Simulation summary

Calculations on Ru$_3$Si [No. 123] with r2SCAN yield a shear modulus G of 184 GPa and an E of 459 GPa.
Calculations on YPtBi [F-43m] with r2SCAN yield a shear modulus G of 46 GPa and an E of 120 GPa.
With r²SCAN+rVV10, we obtain for TcGa2Sn [P-42_1m, #113] a shear modulus G of 64 GPa and an E of 163 GPa.
Calculations on HfPd$_5$P [No. 123] with r2SCAN yield a shear modulus G of 56.5 GPa, an E of 154 GPa, a Poisson's ratio ν of 0.36, a D$_{calc}$ of 11.3 g/cm3, a K of 185 GPa and an A^U of 0.61.
With r2SCAN, we obtain for TiWB2 [Pmc21] a shear modulus G of 238 GPa, an E of 562 GPa, a Poisson's ratio ν of 0.18, a D$_{calc}$ of 10.3 g/cm3, a K of 294 GPa and an A^U of 0.05.
With r²SCAN+rVV10, we obtain for Nb$_4$Mo$_{10}$P$_7$S$_{14}$ [No. 150] a shear modulus G of 25 GPa and an E of 67 GPa.
With r2SCAN, we obtain for ordered ScTe$_{0.5}$S$_{0.5}$ [No. 160] a shear modulus G of 55 GPa and an E of 137 GPa.
With r2SCAN, we obtain for FeSb$_3$O$_7$ [No. 4] a shear modulus G of 55 GPa and an E of 136 GPa.
Calculations on Ca$_5$Pt$_2$Sb [No. 140] with r2SCAN yield a shear modulus G of 21.3 GPa, an E of 54.8 GPa, a Poisson's ratio ν of 0.29, a D$_{calc}$ of 5.37 g/cm3, a K of 41.6 GPa and an A^U of 0.52.
Calculations on La2Rh3Cu [R-3m] with r2SCAN yield a shear modulus G of 33.2 GPa, an E of 91.8 GPa, a Poisson's ratio ν of 0.38, a D$_{calc}$ of 9.80 g/cm3, a K of 128 GPa and an A^U of 0.97.
Calculations on Sr$_3$GeBr$_2$ [No. 71] with r²SCAN+rVV10 yield a shear modulus G of 17.0 GPa, an E of 42.4 GPa, a Poisson's ratio ν of 0.25, a D$_{calc}$ of 4.12 g/cm3, a K of 27.0 GPa and an A^U of 0.97.
With r2SCAN, we obtain for Rb$_2$Zn(H$_2$P$_2$O$_7$)$_2$·2H$_2$O [No. 2] a shear modulus G of 12.5 GPa, an E of 31.9 GPa, a Poisson's ratio ν of 0.28, a D$_{calc}$ of 2.81 g/cm3, a K of 22.4 GPa and an A^U of 2.5.
With r2SCAN, we obtain for RhCu5Zn6 [Cmmm] a shear modulus G of 44.7 GPa, an E of 121 GPa, a Poisson's ratio ν of 0.36, a D$_{calc}$ of 8.90 g/cm3, a K of 142 GPa and an A^U of 4.3.
With r2SCAN, we obtain for ZrTe [P-6m2] a shear modulus G of 59 GPa and an E of 147 GPa.
With r2SCAN, we obtain for CuInAl4S8 [R3m] a shear modulus G of 44.4 GPa, an E of 115 GPa, a Poisson's ratio ν of 0.29, a D$_{calc}$ of 3.48 g/cm3, a K of 91.8 GPa and an A^U of 1.0.
With r2SCAN, we obtain for Zr$_3$C$_2$As [No. 194] a shear modulus G of 124 GPa, an E of 304 GPa, a Poisson's ratio ν of 0.23, a D$_{calc}$ of 6.74 g/cm3, a K of 187 GPa and an A^U of 0.14.